Calculated properties

According to rSCAN, tetragonal B2PSb [P-4m2] (at 4 GPa) has a hole mass (harmonic mean over directions) of 0.229 m_e.

At the VASP (PBEsol with hybrid band edges) level, Si, doped with 10^19.35 cm⁻³ B, grown at 1200 °C shows a log10 of the holes per cm³ of 19.35, a log10 of the solubility per cm³ of 19.95 and a supersaturation of -0.299 eV.